beta-Si3N4 (P63/m), C on Si's site next to O on N's site | hybrid DFT (HSE06) | transition level above valence band (+1/0) 3.25 eV | transition level below conduction band (+1/0) 2.52 eV | transition level above valence band (0/-1) 3.86 eV | transition level below conduction band (0/-1) 1.92 eV | transition level above valence band (-1/-2) 4.64 eV | transition level below conduction band (-1/-2) 1.13 eV